A neutral O vacancy in Ba2Fe2OS2F2 (space group I4/mmm) (36-atom cell) was studied in DFT-r2SCAN, where its mean radial displacement of the defect's first coordination shell (positive outward) equals -0.243 Å and its maximum change in position of a host atom equals 0.243 Å. A neutral Sc-on-Ga antisite in Sc3Rh2PdGa3 (space group P31m) (27-atom cell) was studied in DFT-r2SCAN, where its mean radial displacement of the defect's first coordination shell (positive outward) equals 0.106 Å and its maximum change in position of a host atom equals 0.357 Å. A neutral Li vacancy (site 2 of 3) in Li3VOF5 (space group P1) (30-atom cell) was studied in DFT-PBEsol, where its mean radial displacement of the defect's first coordination shell (positive outward) equals 0.114 Å and its maximum change in position of a host atom equals 0.171 Å. A neutral manganese vacancy (VMn) (4-fold site) in Mn4SnO8 (space group C2/m) (26-atom simulation cell) was studied in DFT-r2SCAN (remark: not the ground state), where its mean radial displacement of the defect's first coordination shell (positive outward) equals 0.113 Å and its maximum change in position of a host atom equals 0.638 Å. A neutral phosphorus vacancy (VP) in MnPdP (space group P4/nmm) (24-atom simulation cell) was studied in DFT-r2SCAN, where its mean radial displacement of the defect's first coordination shell (positive outward) equals -0.026 Å and its maximum change in position of a host atom equals 0.042 Å. Within DFT-r2SCAN, a neutral iridium vacancy (VIr) in YIrGe (space group Pnma) (24-atom simulation cell) is found to have a mean radial displacement of the defect's first coordination shell (positive outward) of 0.039 Å and a maximum change in position of a host atom of 0.175 Å.